TiF<sub>4</sub> (titanium(IV) fluoride) in P-1, #2 | r2SCAN+rVV10 | electron density of states mass 33 m_e | effective density of conduction states at 300 K 4.8e+21 per cm³ | distance to the next conduction band 0.01 eV | hole mass 11 m_e | hole density of states mass 15 m_e | effective density of valence states at 300 K 1.5e+21 per cm³
SrLaSi<sub>2</sub> in Cmcm, #63 | r2SCAN meta-GGA (remark: metallic, and in good metals electrons carry most of the heat) | electronic thermal conductivity by Wiedemann Franz at 300 K 16 W/(m K) | bulk over shear modulus 1.26 | longitudinal sound speed 4.82 km/s | transverse sound speed 3.00 km/s | mean sound speed 3.30 km/s | Debye temperature 326 K | minimum lattice thermal conductivity 0.66 W/(m K)
Sr<sub>2</sub>Pd<sub>6</sub>GeSb in C2/m, #12 | r2SCAN meta-GGA | interband ε2 (3 eV) 10 | interband ε2 (5 eV) 4.4
La2Pd4SbAs3 in P-4m2 | r2SCAN meta-GGA | field gradient Vzz (La) 1.54 ×10²¹ V/m² | field gradient's asymmetry (La) 0.93 | quadrupole coupling size (La) 7.69 MHz | highest NQR line (La) 1.49 MHz | field gradient Vzz (Sb) -19.0 ×10²¹ V/m² | field gradient's asymmetry (Sb) 0.00
CsRb<sub>2</sub>AsCl<sub>6</sub> in P2<sub>1</sub>/c, #14 | r2SCAN+rVV10 | electrons per atom (filled shells, As 4p) 2.2 | electrons per atom (filled shells, Cl 3p) 5.6 | band centre from the valence band top (filled shells, Cl 3p) -1.73 eV
Zn<sub>2</sub>FeAl<sub>3</sub>O<sub>8</sub> in R-3m, #166, temperature: 300 K | r2SCAN+U | cubic forces at classical thermal displacements percent of harmonic 13 | four phonon percent of heat carrying phonons scattering 3 | tunnelling percent of conductivity 2
Sr<sub>4</sub>BiI<sub>5</sub> in C2/m, #12, V<sub>I</sub>, 4i site at (0.33, 0, 0.65) | DD-RSH-CAM | transition level above valence band (+1/0) 1.62 eV | transition level below conduction band (+1/0) 1.08 eV | transition level above valence band (0/-1) 2.67 eV | transition level below conduction band (0/-1) 0.04 eV
Pd<sub>12</sub>PtSn<sub>3</sub> in P4/mmm, #123 | r2SCAN meta-GGA | formation energy -0.37 eV/atom
Al5NPAs3 in Cm | r2SCAN meta-GGA | density 3.489 g/cm³ | mean distance to the nearest neighbour 2.217 Å | lattice constant a 12.61 Å | lattice constant b 3.809 Å | lattice constant c 9.314 Å | β of the conventional cell 120.6 °
CaPtGeSi<sub>2</sub> in I4mm, #107, constrained to the CaNiGeSi<sub>2</sub> lattice | GGA-PBEsol | density of states within about 0.2 eV of the Fermi level 0.243 states/eV per atom
ZrTiIr in Pnma, #62 | r2SCAN meta-GGA | absorption of a small sphere in water (400 to 700 nm) 12 μm²/μm³ | absorption of a small sphere in water (700 to 1350 nm) 4.8 μm²/μm³
Ta2Pt3Se8 in Pbam, Pt on Ta's site | r2SCAN with HSE06 band edges | zero phonon line (electron capture at charge +1) 0.65 eV | relaxation energy (electron capture at charge +1) 0.26 eV | mean phonon energy (electron capture at charge +1) 10 meV | lower bound on the Huang Rhys factor (electron capture at charge +1) 26.7 | classical barrier to nonradiative capture (electron capture at charge +1) 0.15 eV | emission peak if radiative (electron capture at charge +1) 0.39 eV